r2SCAN predicts that the rhombohedral Ta36AuSi17C18 (10-14) surface [R3m] has a surface energy γ of 2.48 J/m². r2SCAN+U predicts that the (111) surface of orthorhombic Ca2VO4 (calcium vanadium oxide) [Pbam] (outermost layer 2 O, subsurface CaO) has a surface energy γ of 0.80 J/m². r2SCAN+rVV10 gives the (101) surface of CaMnSb2 [P4/nmm] (ending in Sb over MnSb) a surface energy γ of 0.79 J/m². r2SCAN gives the orthorhombic Cu4Te5Se (010) surface [Pmmn] a surface energy γ of 0.25 J/m². r2SCAN predicts that the (10-1) surface of Cu2O(SO4) [C2/m] (ending in O over O and Cu) has a surface energy γ of 0.29 J/m². r2SCAN gives the alpha-Nb2C (301) surface [Pnma] a surface energy γ of 2.86 J/m². HSE06 gives the cubic intermetallic BaNiSn (001) surface [P213] (13.7 Å thick) (remark: doubtful: it includes the strain energy of another functional's geometry) a surface energy γ of 0.78 J/m². r2SCAN predicts that the (110) surface of MgSnSbAs [I212121] has a surface energy γ of 0.56 J/m².